Calculated properties

At the SevenNet-l3i5 (machine-learned potential) level, BaPt2Sn2 (I4/mmm) shows a volume of the conventional unit cell of 261.6 Å³ and a number of atoms in the cell of 10. According to DFT (PBE), Mn2GaAl2Pb (P4mm) has a conventional cell volume (6 atoms) of 101.9 Å³. According to MACE-MPA-0 (machine-learned potential), HfRu2NiGe2 (P-4m2) has a volume of the conventional unit cell of 91.53 Å³ and a number of formula units Z of 1. At the PET-OMAD-S (machine-learned potential) level, Y3ZrIr4 (P4/mmm) shows a volume of the conventional unit cell of 151.2 Å³, a number of formula units Z of 1 and a volume per atom of 18.90 Å³.